Computed values

## Sc2Rh3Ga in P-3m1
r2SCAN meta-GGA results
energy above hull: 15 meV/atom
cohesive energy: 5.57 eV/atom
states at Fermi level: 0.15 per eV per atom
unenhanced Sommerfeld coefficient: 2.10 mJ/(mol K²)
density: 8.44 g/cm³

## NiAlAs in F-43m
r2SCAN meta-GGA results
energy above hull: 81 meV/atom
cohesive energy: 4.16 eV/atom
states at Fermi level: 0.21 per eV per atom
unenhanced Sommerfeld coefficient: 1.47 mJ/(mol K²)
density: 6.02 g/cm³

## Ta4AlC2 in Cmcm
r2SCAN meta-GGA results
energy above hull: 113 meV/atom
cohesive energy: 7.76 eV/atom
states at Fermi level: 0.35 per eV per atom
unenhanced Sommerfeld coefficient: 5.74 mJ/(mol K²)
density: 13.33 g/cm³
formation energy with spin-orbit coupling: -0.534 eV/atom

## AgTiS2 in P63/mmc
r2SCAN meta-GGA results
energy above hull: 68 meV/atom
cohesive energy: 4.42 eV/atom
states at Fermi level: 0.42 per eV per atom
unenhanced Sommerfeld coefficient: 3.92 mJ/(mol K²)
density: 4.74 g/cm³

## Hf2CrMn3 in R-3m
r2SCAN meta-GGA results
energy above hull: 0.0 meV/atom
cohesive energy: 4.46 eV/atom
states at Fermi level: 0.58 per eV per atom
unenhanced Sommerfeld coefficient: 8.22 mJ/(mol K²)
density: 10.23 g/cm³
formation energy with spin-orbit coupling: -0.149 eV/atom

## Ti8VSi2 in C2/m
r2SCAN meta-GGA results
energy above hull: 103 meV/atom
cohesive energy: 4.97 eV/atom
states at Fermi level: 0.89 per eV per atom
unenhanced Sommerfeld coefficient: 23.1 mJ/(mol K²)
density: 4.56 g/cm³

## Co2Pt3Zn in P4/mmm
r2SCAN meta-GGA results
energy above hull: 19 meV/atom
cohesive energy: 4.94 eV/atom
states at Fermi level: 0.55 per eV per atom
unenhanced Sommerfeld coefficient: 7.80 mJ/(mol K²)
density: 15.58 g/cm³
formation energy with spin-orbit coupling: -0.266 eV/atom

## Ca2Ni3PdP4 in P-4m2
r2SCAN meta-GGA results
energy above hull: 56 meV/atom
cohesive energy: 4.45 eV/atom
states at Fermi level: 0.52 per eV per atom
unenhanced Sommerfeld coefficient: 12.2 mJ/(mol K²)
density: 5.40 g/cm³

## KH2C10O8S4 in P-1
r2SCAN meta-GGA results
energy above hull: 212 meV/atom
cohesive energy: 5.26 eV/atom
states at Fermi level: 0.10 per eV per atom
unenhanced Sommerfeld coefficient: 5.8 mJ/(mol K²)
density: 2.01 g/cm³

## Ba2RhPdIn4 in Amm2
r2SCAN meta-GGA results
energy above hull: 0.0 meV/atom
cohesive energy: 3.54 eV/atom
states at Fermi level: 0.45 per eV per atom
unenhanced Sommerfeld coefficient: 8.48 mJ/(mol K²)
density: 7.34 g/cm³

## TaNb6Pt in Amm2
r2SCAN meta-GGA results
energy above hull: 27 meV/atom
cohesive energy: 6.76 eV/atom
states at Fermi level: 0.58 per eV per atom
unenhanced Sommerfeld coefficient: 10.88 mJ/(mol K²)
density: 11.1 g/cm³
formation energy with spin-orbit coupling: -0.231 eV/atom

## NbVSn4 in I4/mcm
r2SCAN meta-GGA results
energy above hull: 90 meV/atom
cohesive energy: 4.03 eV/atom
states at Fermi level: 0.40 per eV per atom
unenhanced Sommerfeld coefficient: 5.64 mJ/(mol K²)
density: 7.80 g/cm³
formation energy with spin-orbit coupling: -0.008 eV/atom

## LiV4Ru5 in P4/mmm
r2SCAN meta-GGA results
energy above hull: 37 meV/atom
cohesive energy: 5.45 eV/atom
states at Fermi level: 0.64 per eV per atom
unenhanced Sommerfeld coefficient: 15.1 mJ/(mol K²)
density: 9.05 g/cm³

## LaMg2Zn2In2 in R-3m
r2SCAN meta-GGA results
energy above hull: 36 meV/atom
cohesive energy: 2.51 eV/atom
states at Fermi level: 0.24 per eV per atom
unenhanced Sommerfeld coefficient: 3.99 mJ/(mol K²)
density: 5.55 g/cm³

## Y7P3 in P63mc
r²SCAN+rVV10 results
energy above hull: 79 meV/atom
cohesive energy: 5.16 eV/atom
states at Fermi level: 0.68 per eV per atom
unenhanced Sommerfeld coefficient: 16.0 mJ/(mol K²)
density: 4.72 g/cm³

## Na2Ta3S8 in C2/m
r2SCAN meta-GGA results
energy above hull: 29 meV/atom
cohesive energy: 5.02 eV/atom
states at Fermi level: 0.18 per eV per atom
unenhanced Sommerfeld coefficient: 5.6 mJ/(mol K²)
density: 4.78 g/cm³
formation energy with spin-orbit coupling: -1.196 eV/atom